Calculated properties

nickel monosilicide [P6_3/mmc, No. 194] was studied in DFT-PBEsol, where its unit-cell volume (4 atoms) equals 49.75 Å³.
Within DFT-r2SCAN, fcc nickel is found to have a unit-cell volume (4 atoms) of 42.19 Å³ and a volume per atom of 10.55 Å³.
Sc2SbS [C2/m, No. 12] was studied in DFT-r2SCAN, where its unit-cell volume (8 atoms) equals 170.3 Å³ and its volume per atom equals 21.28 Å³.
the hafnium nickel germanide Hf4NiGe [I422, No. 97] was studied in PET-OMat-S (machine-learned potential), where its unit-cell volume (Z = 2) equals 226.3 Å³.
Within r2SCAN+SOC, In4Hg3CdLa4Mg4 [P-43m, No. 215] is found to have a unit-cell volume of 417.4 Å³, a number of formula units Z of 1 and a volume per atom of 26.09 Å³.
Heusler SnTiRu2 was studied in r2SCAN0, where its unit-cell volume equals 238.7 Å³ and its number of formula units Z equals 4.
Within DFT-r2SCAN, CaLaAlO4 [P212121] is found to have a unit-cell volume of 413.0 Å³ and a number of formula units Z of 4.
Within HISS, Si4CSnGe2 [Cm, No. 8] is found to have a unit-cell volume of 307.0 Å³ and a number of formula units Z of 2.
Within r2SCAN+rVV10, C4H12Cl4S2Zr [Cc, No. 9] is found to have a unit-cell volume (92 atoms) of 1294 Å³.
Within WC, the molybdenum tungsten oxide MoWO6 [P4mm, No. 99] is found to have a unit-cell volume of 111.6 Å³ and a number of formula units Z of 1.
Within DFT-r2SCAN, PtTl2 [I4/mcm] is found to have a unit-cell volume of 271.1 Å³, a number of atoms in the cell of 12 and a volume per atom of 22.59 Å³.
Ba2SrZr3O9 [Cmmm] was studied in MACE-MPA-0+D3(BJ) (machine-learned potential), where its unit-cell volume (30 atoms) equals 448.8 Å³.
the rhenium manganese indium carbide Re3Mn3In2C2 [P4mm, No. 99] was studied in DFT-PBEsol (remark: not the ground state), where its unit-cell volume (10 atoms) equals 130.2 Å³.
Within r2SCAN+rVV10, Ag2Cs6Br3Cl [C2/m, No. 12] is found to have a unit-cell volume of 1140 Å³, a number of formula units Z of 2 and a volume per atom of 47.51 Å³.
BaTmCuFeO5 [P4mm] was studied in r2SCAN+U, where its unit-cell volume equals 114.3 Å³ and its number of formula units Z equals 1.
the cobalt ruthenium silicide Co2RuSi2 [Fmmm, No. 69] was studied in DFT-PBEsol, where its unit-cell volume (20 atoms) equals 240.1 Å³ and its volume per atom equals 12.00 Å³.